Simulation summary

formula, space group, method, result
Ti2PdC, P63/mmc, r2SCAN, shear modulus G 61 GPa; Young's modulus of elasticity 166 GPa
Ni2Pt2Cu, Immm, r2SCAN, shear modulus G 78.5 GPa; Young's modulus of elasticity 211 GPa; negative ratio of transverse to axial strain 0.34; density 14.8 g cm⁻³; B 219 GPa; universal anisotropy factor AU 1.0
Ag4SiSe4, Cm, r2SCAN, shear modulus G 13.3 GPa; Young's modulus of elasticity 36.3 GPa; negative ratio of transverse to axial strain 0.36; density 6.27 g cm⁻³; B 43.8 GPa; universal anisotropy factor AU 0.24
LuWO4, P2/c, r²SCAN+U+rVV10, shear modulus G 78 GPa; Young's modulus of elasticity 204 GPa
CaPtSn2, Cmcm, r2SCAN, shear modulus G 28.3 GPa; Young's modulus of elasticity 75.1 GPa; negative ratio of transverse to axial strain 0.33; density 8.48 g cm⁻³; B 69.8 GPa; universal anisotropy factor AU 1.3
Al19VTe10S20, P1, r²SCAN+rVV10, shear modulus G 22 GPa; Young's modulus of elasticity 55 GPa
SrMgGe, Pnma, r2SCAN, shear modulus G 34.8 GPa; Young's modulus of elasticity 82.4 GPa; negative ratio of transverse to axial strain 0.19; density 3.96 g cm⁻³; B 42.3 GPa; universal anisotropy factor AU 0.67
MoMn2P12, C2/c, r2SCAN, shear modulus G 131 GPa; Young's modulus of elasticity 305 GPa; negative ratio of transverse to axial strain 0.16; density 4.42 g cm⁻³; B 149 GPa; universal anisotropy factor AU 0.13
Y2Ni3AgSn4, P-4m2, r2SCAN, shear modulus G 28.6 GPa; Young's modulus of elasticity 78.5 GPa; negative ratio of transverse to axial strain 0.37; density 7.78 g cm⁻³; B 103 GPa
Rh5ZnB2, Immm, r2SCAN, shear modulus G 82.5 GPa; Young's modulus of elasticity 221 GPa; negative ratio of transverse to axial strain 0.34; density 10.3 g cm⁻³; B 229 GPa; universal anisotropy factor AU 0.63
Zr3Ti2In3, P63/mcm, r2SCAN, shear modulus G 56.6 GPa; Young's modulus of elasticity 144 GPa; negative ratio of transverse to axial strain 0.27; density 6.94 g cm⁻³; B 104 GPa; universal anisotropy factor AU 0.21
BaZn2AlGe, I4mm, r2SCAN, shear modulus G 38.2 GPa; Young's modulus of elasticity 93.4 GPa; negative ratio of transverse to axial strain 0.22; density 5.55 g cm⁻³; B 56.0 GPa; universal anisotropy factor AU 0.41
nickel monophosphide, Cmc21, r2SCAN, shear modulus G 78.9 GPa; Young's modulus of elasticity 205 GPa; negative ratio of transverse to axial strain 0.30; density 6.08 g cm⁻³; B 173 GPa; universal anisotropy factor AU 0.20
Pt2AuZn6, C2/m, r2SCAN, shear modulus G 43.7 GPa; Young's modulus of elasticity 119 GPa; negative ratio of transverse to axial strain 0.36; density 12.5 g cm⁻³; B 144 GPa; universal anisotropy factor AU 1.1
ErAgPb, P-62m, r2SCAN, shear modulus G 35.6 GPa; Young's modulus of elasticity 92.4 GPa; negative ratio of transverse to axial strain 0.30; density 11.1 g cm⁻³; B 75.7 GPa; universal anisotropy factor AU 0.25
Ca2RuH4, Cmcm, r2SCAN, shear modulus G 34 GPa; Young's modulus of elasticity 84 GPa
BaCo2S3, Cmcm, r2SCAN, shear modulus G 15.8 GPa; Young's modulus of elasticity 41.6 GPa; negative ratio of transverse to axial strain 0.32; density 4.40 g cm⁻³; B 34.4 GPa; universal anisotropy factor AU 0.74
Pd2BiTe, P-6m2, r2SCAN, shear modulus G 27 GPa; Young's modulus of elasticity 74 GPa
Pr2Re3Si5, P4/mnc, r2SCAN, shear modulus G 87.6 GPa; Young's modulus of elasticity 223 GPa; negative ratio of transverse to axial strain 0.27; density 9.32 g cm⁻³; B 158 GPa; universal anisotropy factor AU 0.45
awaruite (FeNi3), -, r2SCAN, shear modulus G 106 GPa; Young's modulus of elasticity 272 GPa
Sc3PtAu2, P4/mmm, r2SCAN, shear modulus G 41.2 GPa; Young's modulus of elasticity 111 GPa; negative ratio of transverse to axial strain 0.35; density 10.7 g cm⁻³; B 127 GPa; universal anisotropy factor AU 0.45
Ca2Ru2Al, Immm, r2SCAN, shear modulus G 38 GPa; Young's modulus of elasticity 99 GPa
Ti4ZnAlO2, P-6m2, r2SCAN, shear modulus G 97.8 GPa; Young's modulus of elasticity 244 GPa; negative ratio of transverse to axial strain 0.25; density 5.11 g cm⁻³; B 161 GPa; universal anisotropy factor AU 0.12
Sr4InSn3, Pmm2, r2SCAN, shear modulus G 24.2 GPa; Young's modulus of elasticity 58.9 GPa; negative ratio of transverse to axial strain 0.22; density 4.83 g cm⁻³; B 34.8 GPa; universal anisotropy factor AU 0.21